[r2SCAN with HSE06's shift] glassy Te-Sb-Se (34 at.% Sb and 27 at.% Se, balance Te) (remark: a learned potential made the glass): refractive index at 1550 nm = 4.306
[r2SCAN with hybrid band edges] amorphous Hf0.7Al0.3O1.85 on GaN (remark: a learned potential made the glass; this method failed a lab check: barrier for electrons): electron barrier = 2.259 eV